compound; space group; method; result
zincite (ZnO); -; DFT (r2SCAN); "mean on site force constant (Zn) 177 N/m; mean on site force constant (O) 204 N/m"
FeAsTe; P21/c; DFT (r2SCAN); "mean on site force constant (Fe) 245 N/m; mean on site force constant (As) 191 N/m; mean on site force constant (Te) 180 N/m"
MnErO₃; Pnma, no. 62; r2SCAN+U; "mean on site force constant (Er) 222 N/m; mean on site force constant (Mn) 341 N/m; mean on site force constant (O) 186 N/m"
La₂N₂Se; C2/c, no. 15; DFT (r2SCAN); "mean on site force constant (La) 154 N/m; mean on site force constant (N) 237 N/m; mean on site force constant (Se) 90 N/m"
Ti5CuSb2; I4/mcm; DFT (r2SCAN); "mean on site force constant (Ti) 123 N/m; mean on site force constant (Cu) 105 N/m; mean on site force constant (Sb) 175 N/m"
C₂H₆ClCuSe; P2₁/c, no. 14; r2SCAN+rVV10; "mean on site force constant (Cu) 66 N/m; mean on site force constant (C) 732 N/m; mean on site force constant (H) 224 N/m; mean on site force constant (Se) 289 N/m; mean on site force constant (Cl) 56 N/m"
K3Ba2US6; C2/m; r2SCAN+rVV10; "mean on site force constant (K) 34 N/m; mean on site force constant (Ba) 85 N/m; mean on site force constant (U) 256 N/m; mean on site force constant (S) 81 N/m"
SiSe₂; I-42d, no. 122; r2SCAN+rVV10; "mean on site force constant (Si) 246 N/m; mean on site force constant (Se) 145 N/m"
Sr₅Sb₃; P6₃/mcm, no. 193; r2SCAN+rVV10; "mean on site force constant (Sr) 57 N/m; mean on site force constant (Sb) 70 N/m"
Ti₄CdCu₃O₁₂; Im-3, no. 204; DFT (r2SCAN); "mean on site force constant (Cu) 207 N/m; mean on site force constant (Cd) 71 N/m; mean on site force constant (Ti) 263 N/m; mean on site force constant (O) 193 N/m"
MgH2P2O6·4H2O; P-1; r2SCAN+rVV10; "mean on site force constant (Mg) 187 N/m; mean on site force constant (H) 260 N/m; mean on site force constant (P) 933 N/m; mean on site force constant (O) 466 N/m"
Mg₃Te₂Se; Cc, no. 9; r2SCAN+rVV10; "mean on site force constant (Mg) 86 N/m; mean on site force constant (Te) 97 N/m; mean on site force constant (Se) 104 N/m"